Computed values

Al₄SbSiTe₃ (No. 156) by r²SCAN+D4 => formation energy -0.32 eV per atom
WRb₂OCl₅ (No. 107) by DFT-HSE06 => density of states within about 0.2 eV of the Fermi level 0.430 states/eV per atom